r2SCAN gives SrAl3 (P6_3/mmc) a reflectance (450 nm) of 63 %, a reflectance (550 nm) of 64 %, a reflectance (633 nm) of 64 % and a reflectance (650 nm) of 65 %.

r2SCAN predicts that LaYGa3 (Cmcm) has a reflectance (450 nm) of 46 %, a reflectance (550 nm) of 42 %, a reflectance (633 nm) of 50 % and a reflectance (650 nm) of 51 %.